Computed values

According to r²SCAN+rVV10, from the optical spectrum, Os2B3 [P63/mmc] has a plasma energy of the free electrons of 4.94 eV.

According to r²SCAN, from the optical spectrum, Li₂Pt₂ZnGe₂ [Pmm2] has a plasma energy of the free electrons of 6.90 eV.

At the r²SCAN, from the optical spectrum level, TaSeS [P63mc] shows a plasma energy of the free electrons of 1.99 eV.

At the r²SCAN+rVV10, from the optical spectrum level, tr3-calcium disilicide shows a plasma energy of the free electrons of 2.15 eV.

According to r²SCAN+rVV10, from the optical spectrum, eta-Ti₃N₂ has a plasma energy of the free electrons of 2.84 eV.

At the r²SCAN, from the optical spectrum level, NaCa3F6 [R-3m] shows a plasma energy of the free electrons of 2.18 eV.

According to r²SCAN+rVV10, from the optical spectrum, BiThTe [Cmcm] has a plasma energy of the free electrons of 3.03 eV.

At the PBEsol, from the optical spectrum level, BaRh₂Al₂ [I4/mmm] (wavelength: 633, thickness: 10) shows a plasma energy of the free electrons of 4.69 eV.

At the r²SCAN+rVV10, from the optical spectrum level, NaSrSn2P2 [P4mm] shows a plasma energy of the free electrons of 2.98 eV.

According to r²SCAN, from the optical spectrum, AlTi3N2 [P63/mmc] has a plasma energy of the free electrons of 2.72 eV.

According to r²SCAN, from the optical spectrum, Zr₂AsTe₂ [R-3m] has a plasma energy of the free electrons of 3.64 eV.

At the r²SCAN, from the optical spectrum level, Mg₂ZnIn [Fm-3m] shows a plasma energy of the free electrons of 8.94 eV.

According to PBEsol, from the optical spectrum, Sc₂Zr₃S₇ [P-1] (wavelength: 633, thickness: 200) has a plasma energy of the free electrons of 3.83 eV.

At the r²SCAN, from the optical spectrum level, Lu2PtSi [Fm-3m] shows a plasma energy of the free electrons of 5.28 eV.

At the PBE, from the optical spectrum level, TiCrRe₂ [Fm-3m] (wavelength: 633, thickness: 10) shows a plasma energy of the free electrons of 3.91 eV.

According to r²SCAN, from the optical spectrum, Mg₂AlB₆ [P6/mmm] has a plasma energy of the free electrons of 6.46 eV.

According to r²SCAN+rVV10, from the optical spectrum, ScTaCN [P4/nmm] (wavelength: 633, thickness: 10) has a plasma energy of the free electrons of 4.90 eV.

At the PBEsol, from the optical spectrum level, Zr₃InN [Cmcm] (wavelength: 633, thickness: 10) shows a plasma energy of the free electrons of 3.52 eV.

At the r²SCAN, from the optical spectrum level, Sc₂PdPt [P4/mmm] shows a plasma energy of the free electrons of 6.67 eV.

At the r²SCAN+rVV10, from the optical spectrum level, ThBeGe [P63/mmc] (wavelength: 633, thickness: 10) shows a plasma energy of the free electrons of 3.14 eV.

According to r²SCAN, from the optical spectrum, PtBr2F [Immm] has a plasma energy of the free electrons of 3.38 eV.

At the r²SCAN+D4, from the optical spectrum level, Zr₃Te₂ [I4/mmm] shows a plasma energy of the free electrons of 2.96 eV.

At the r²SCAN, from the optical spectrum level, Sc2Os6C [Fm-3m] (wavelength: 633, thickness: 10) shows a plasma energy of the free electrons of 4.65 eV.

At the r²SCAN, from the optical spectrum level, Mg₃AuGa₅ [P-62m] shows a plasma energy of the free electrons of 6.44 eV.

At the r²SCAN+rVV10, from the optical spectrum level, tetratitanium heptaoxide [C2/m] shows a plasma energy of the free electrons of 2.19 eV.

According to PBEsol, from the optical spectrum, PdCu₄Al₂ [R-3m] (wavelength: 800, thickness: 10) has a plasma energy of the free electrons of 8.20 eV.

According to r²SCAN, from the optical spectrum, NbPdSi [Pnma] has a plasma energy of the free electrons of 2.82 eV.

At the r²SCAN, from the optical spectrum level, TiNb₈C₈ [P-31m] shows a plasma energy of the free electrons of 2.99 eV.

At the r²SCAN, from the optical spectrum level, CaMgGa [P-62m] shows a plasma energy of the free electrons of 4.12 eV.

At the r²SCAN, from the optical spectrum level, In2NbMoS4 [P-6m2] (wavelength: 633, thickness: 10) shows a plasma energy of the free electrons of 3.99 eV.

According to r²SCAN, from the optical spectrum, Sc₄Se₄S [P-1] has a plasma energy of the free electrons of 2.78 eV.

According to r²SCAN, from the optical spectrum, ScRu3C [Pm-3m] has a plasma energy of the free electrons of 4.36 eV.